{"formula": "Ca2PF", "sg": "Pmmn", "xc": "PET-MAD-S 1.6 (machine-learned potential)", "cell volume V (8 atoms) [Å³]": 171.0}